First-principles data

Formula	Space group	Functional	Remark	Result
zinc blende tantalum(III) nitride	-	optB86b-vdW	-	conventional cell volume (Z = 4) 106.7 Å³
In3Ni3Rh3Sc2Y	#44	r²SCAN	-	volume of the conventional unit cell 394.3 Å³; number of atoms in the cell 24; volume per atom 16.43 Å³
CsMnFeCl6	P-31c	r²SCAN	not the ground state	conventional cell volume (Z = 2) 560.2 Å³; volume per atom 31.12 Å³
cubic CdO2	Pa-3	mBEEF	-	unit cell volume (Z = 4) 155.8 Å³; volume per atom 12.98 Å³
InAl3La4O12	#2	r²SCAN	-	unit cell volume 233.8 Å³; number of formula units Z 1
CrMnRbF6	#74	GGA-PBE	-	unit cell volume 591.8 Å³; number of formula units Z 4; volume per atom 16.44 Å³
CrUBa2O6	#225	MACE-MPA-0 (machine-learned potential)	-	conventional cell volume (40 atoms) 591.9 Å³
Sn4Si3C	P3m1	HSE06	-	volume of the conventional unit cell (Z = 1) 193.6 Å³